Task: estimate the r2SCAN meta-GGA result for monoclinic Ag<sub>4</sub>Hg<sub>2</sub>SiGeSe<sub>4</sub>Te<sub>4</sub> (C2, No. 5).
Answer: unit cell volume 931.0 Å³ and number of atoms in the cell 32

Task: estimate the HISS result for tetragonal Ta<sub>2</sub>CrRu (P4/mmm, No. 123).
Answer: unit cell volume 59.83 Å³ and number of atoms in the cell 4

Q: What does r2SCAN+rVV10 give for zinc-blende beryllium polonide?
A: The unit cell volume (8 atoms) is 199.8 Å³.

Q: What does r2SCAN meta-GGA give for rhombohedral Li<sub>4</sub>Ta<sub>3</sub>NbO<sub>12</sub> (R3, No. 146)?
A: The volume of the conventional unit cell (hexagonal axes) is 631.2 Å³ and the number of atoms in the cell is 60.

Task: estimate the HSE06 hybrid DFT result for Hf2TaNbC4 (Pmm2).
Answer: unit cell volume (8 atoms) 93.49 Å³ and volume per atom 11.69 Å³

Task: estimate the SevenNet-0 (machine-learned potential) result for hexagonal WPdGe (P-62m, No. 189).
Answer: conventional cell volume (Z = 3) 137.0 Å³ and volume per atom 15.22 Å³

Task: estimate the r2SCAN meta-GGA result for monoclinic SrRhBi (P2<sub>1</sub>/m, No. 11).
Answer: volume of the unit cell 180.8 Å³, number of atoms in the cell 6 and volume per atom 30.13 Å³

Q: What does PET-MAD-S 1.6 (machine-learned potential) give for half-Heusler TiPtGe (F-43m)?
A: The cell volume V is 210.5 Å³ and the number of formula units Z is 4.

Task: estimate the DFT (PBEsol) result for tetragonal HfCu<sub>2</sub>Zn (P4/mmm, No. 123).
Answer: conventional cell volume 57.07 Å³, number of formula units Z 1 and volume per atom 14.27 Å³

Q: What does r2SCAN meta-GGA give for cubic ZnAl<sub>7</sub> (Fm-3m, No. 225)?
A: The unit cell volume is 502.7 Å³, the number of formula units Z is 4 and the volume per atom is 15.71 Å³.

Task: estimate the SevenNet-0+D3(BJ) (machine-learned potential) result for CuNbO3 (R-3c).
Answer: volume of the unit cell (hexagonal axes) 337.5 Å³, number of formula units Z 6 and volume per atom 11.25 Å³

Task: estimate the rev-vdW-DF2 result for cubic cesium zirconium iodide.
Answer: unit cell volume (Z = 4) 1554 Å³

Task: estimate the MACE-MPA-0 (machine-learned potential) result for orthorhombic TaWCN (Pmm2, No. 25).
Answer: unit cell volume (4 atoms) 42.27 Å³

Q: What does MS2 give for cubic NaAg<sub>3</sub>HfS<sub>4</sub> (P-43m, No. 215)?
A: The volume of the unit cell (Z = 1) is 224.7 Å³ and the volume per atom is 24.97 Å³.

Q: What does DFT (PBEsol) give for TaNb2SbO10 (Pm)?
A: The cell volume is 192.6 Å³ and the number of formula units Z is 1.

Q: What does r2SCAN+rVV10 give for hexagonal SrEuAs<sub>2</sub> (P-62m, No. 189)?
A: The cell volume (Z = 3) is 351.1 Å³ and the volume per atom is 29.26 Å³.

Task: estimate the PET-MAD-S 1.6 (machine-learned potential) result for rutile-type zirconia (P4<sub>2</sub>/mnm, No. 136).
Answer: volume of the conventional unit cell 77.17 Å³ and number of formula units Z 2

Q: What does r2SCAN meta-GGA give for tetragonal Sr<sub>3</sub>Sc<sub>2</sub>O<sub>6</sub> (I4/mmm, No. 139)?
A: The unit cell volume is 330.2 Å³, the number of atoms in the cell is 22 and the volume per atom is 15.01 Å³.

Q: What does HSE06+D3 give for orthorhombic KLuZnS<sub>3</sub> (Cmcm, No. 63)?
A: The unit-cell volume is 540.7 Å³ and the number of formula units Z is 4.

Q: What does vdW-DF3-opt2 give for orthorhombic Rb<sub>2</sub>AgVS<sub>4</sub> (Fddd, No. 70)?
A: The unit cell volume is 1727 Å³ and the number of atoms in the cell is 64.

Q: What does PET-OMAD-S (machine-learned potential) give for rhombohedral Ba<sub>2</sub>BiI (R-3m, No. 166)?
A: The cell volume V (hexagonal axes) is 540.3 Å³ and the number of formula units Z is 3.

Q: What does HSE06 hybrid DFT give for tetragonal Cu<sub>2</sub>ZnBr<sub>4</sub> (I-42m, No. 121)?
A: The volume of the conventional unit cell (14 atoms) is 374.5 Å³.

Task: estimate the r2SCAN+U result for triclinic FeVO4 (P-1).
Answer: unit-cell volume (Z = 6) 468.0 Å³ and volume per atom 13.00 Å³

Task: estimate the MACE-MPA-0 (machine-learned potential) result for trigonal InGa<sub>2</sub>As<sub>2</sub>Sb (P3m1, No. 156).
Answer: cell volume V 167.2 Å³ and number of atoms in the cell 6